compound, space group, method, result
PtRh6W, C2/m, r²SCAN, W-5d N(E_F) per eV per W atom 0.62; Rh-4d N(E_F) per eV per Rh atom 1.23; Pt-5d N(E_F) per eV per Pt atom 0.80
Ba2Rh2In3, C2/m, r²SCAN, Ba-5d N(E_F) per eV per Ba atom 0.36; Rh-4d N(E_F) per eV per Rh atom 0.35; In-5s N(E_F) per eV per In atom 0.037; In-5p N(E_F) per eV per In atom 0.37
Bi2CHf2, R-3m, r2SCAN+rVV10, Hf-5d N(E_F) per eV per Hf atom 0.41; C-2p N(E_F) per eV per C atom 0.064; Bi-6s N(E_F) per eV per Bi atom 0.019; Bi-6p N(E_F) per eV per Bi atom 0.30
CuGa4Pd3Y2, P-4m2, r²SCAN, Y-4d N(E_F) per eV per Y atom 0.95; Pd-4d N(E_F) per eV per Pd atom 0.27; Cu-3d N(E_F) per eV per Cu atom 0.14; Ga-4s N(E_F) per eV per Ga atom 0.055; Ga-4p N(E_F) per eV per Ga atom 0.60